First-principles data

## MnGeO2Br (space group P21/m)
r²SCAN+U+rVV10 results
net spin moment: 0.00 μB/atom

## wurtzite gallium nitride (space group P63mc), using the r²SCAN-relaxed structure
r²SCAN with independent particles and G0W0's gap, where absorption reaches 1 per μm results
theoretical optical gap E_opt: 3.52 eV
experiment: band gap = 3.39 eV (wurtzite, 298 K)